First-principles data

Q: What does rVV10 give for stannous telluride (SnTe) (space group R3̄m, no. 166)?
A: The lowest Γ-point phonon frequency excluding acoustic modes (imaginary reported as negative) is 44.05 cm-1.

Task: estimate the r2SCAN result for YMgZn4 (space group P6/mmm).
Answer: PDOS(E_F) of yttrium 4d orbitals per eV per atom of Y 1.43 and PDOS(E_F) of zinc 3d orbitals per eV per atom of Zn 0.010

Task: estimate the r²SCAN+rVV10 result for La4Bi2PTe (space group P2/m).
Answer: ε_1 at 633 nm 9.1 and ε_2 at 633 nm 7.2

Task: estimate the r2SCAN result for Sc4Ru3Au (space group P4/mmm).
Answer: average Bader charge of Sc 1.52 e, average Bader charge of Ru -1.51 e and average Bader charge of Au -1.57 e

Task: estimate the r2SCAN result for SrY₂Sn₂ (space group P4/mbm, no. 127).
Answer: per-atom electron population of the occupied Y(4d) states 2.1, barycentre of the filled part of the Y 4d band referenced to the Fermi energy -1.50 eV, per-atom electron population of the occupied Sn(5s) states 1.4, barycentre of the filled part of the Sn 5s band referenced to the Fermi energy -7.51 eV, per-atom electron population of the occupied Sn(5p) states 3.3 and barycentre of the filled part of the Sn 5p band referenced to the Fermi energy -2.19 eV

Q: What does r2SCAN give for Co₂Pt₂GeSi (space group P4mm, no. 99) (remark: metallic, and in good metals electrons carry most of the heat)?
A: The K/G is 4.03, the longitudinal sound velocity v_L is 4.64 km/s, the shear wave velocity is 2.00 km/s, the mean acoustic wave velocity is 2.26 km/s, the Debye temperature T_D is 285 K and the minimum lattice thermal conductivity is 0.86 W m-1 K-1.

Q: What does r²SCAN+rVV10 give for Ag₂ZnSb (space group P3̄m1, no. 164)?
A: The mean atomic volume is 19.8 Å³/atom.

Task: estimate the r²SCAN with HSE06 band edges result for interstitial Li in beta-SrCN2 (space group R-3m) (in the growth that favours it most) (remark: further charges may be stable).
Answer: formation energy ΔE_f with the Fermi level at the center of the bandgap -0.39 eV

Task: estimate the r²SCAN+rVV10 with HSE06 band edges result for R-3c CaCO3(10-11) on P63mc ZnO(11-20).
Answer: VBM of CaCO₃ relative to ZnO -0.836 eV and CBM of CaCO₃ relative to ZnO 3.77 eV

Task: estimate the HSE06+SOC result for holes in FeAs2 (space group Pnnm).
Answer: thermoelectric power (TEP) at 600 K with doping of 1e+18 per cubic centimetre 609 uV/K and thermoelectric power (TEP) at 600 K with doping of 1e+19 per cubic centimetre 413 uV/K

Task: estimate the SOGGA result for Ag₂HgPbS₂Te₂ (space group Fmm2, no. 42).
Answer: N(E) within ~0.2 eV of E_F 0.384 states/eV per atom

Task: estimate the r2SCAN result for Mn₂NiCu₂Al (space group C2/m, no. 12).
Answer: B_0 129 GPa

Q: What does DD-RSH-CAM give for fluorine at the tellurium position (FTe) in yttrium oxytelluride (Y₂O₂Te) (space group I4/mmm, no. 139)?
A: The (+1/0) CTL above the VBM is 1.88 eV and the (+1/0) CTL below the CBM is 0.05 eV.

Q: What does r2SCAN give for the (10-10) surface of ScAlCO (space group P63mc) (ending in half a plane of Al2O2 over ScC, from the bulk band edges)?
A: The E_vac − E_CBM is 2.63 eV.

Task: estimate the r²SCAN+U result for the (011) surface of NiIn(BO3)2 (space group P-1) (ending in O over O and NiInB2O2).
Answer: surface relaxation Δz of the outer O atoms (relative to the slab center, outward positive) 0.03 Å

Q: What does HSE06 give for dichromium pentafluoride (Cr₂F₅) (space group C2/c, no. 15)?
A: The computed smallest direct gap is 3.20 eV.

Q: What does r²SCAN+rVV10 give for glassy Ge₀.₂₅As₀.₄₅Se₀.₃ (remark: a learned potential made the glass; this method failed its lab check; its conductivities tend to be low)?
A: The AF thermal conductivity at 600 K is 0.187 W m-1 K-1.

Q: What does r²SCAN+rVV10 give for Ba₅LaSe₆ (space group C2/m, no. 12)?
A: The mean Ba Bader volume is 28.4 Å³, the mean La Bader volume is 23.8 Å³ and the mean Se Bader volume is 40.9 Å³.

Q: What does HSE06 give for SrV₂TeO₈ (space group C2/m, no. 12)?
A: The computed energy band gap is 2.58 eV.

Task: estimate the HSE06 result for Ag₂Nb₃AsS₆ (space group Amm2, no. 38).
Answer: computed energy band gap 0.00 eV

Task: estimate the r2SCAN result for TaPdGa (space group I4mm, no. 107).
Answer: DOS at the Fermi level 0.37 per eV per atom

Q: What does r2SCAN give for Rb₂PaTaO₆ (space group P4mm, no. 99)?
A: The electron effective mass m_n* (density of states) is 14 m0, the effective density of states in the conduction band at 300 K is 1.3e+21 per cm³, the energy difference between the first and second conduction bands is 0.08 eV, the hole effective mass m_h* is 2.8 m0, the effective hole mass for density of states calculations is 5.5 m0 and the N_V (300 K) is 3.2e+20 per cm³.

Q: What does r2SCAN give for Rb₂MgCl₄ (space group I4/mmm, no. 139)?
A: The formation energy is -2.25 eV atom⁻¹.

Q: What does LDA give for NiSi₂P₃ (space group Imm2, no. 44) ([001] axis strained uniaxially by +3%)?
A: The N(E) within ~0.2 eV of E_F is 0.215 states/eV per atom.